First-principles data

Within r2SCAN, Mg2Nb2O7 (space group P-1) is found to have an electron band mass of 5.60 m₀.